First-principles data

With PET-OMAD-S (machine-learned potential), we obtain for Zn4RuLu (F-43m) a cell volume V of 351.7 Å³ and a number of formula units Z of 4.

Calculations on Co2Sn3S3 (R-3) with r2SCAN yield a cell volume V (hexagonal axes, Z = 12) of 1808 Å³.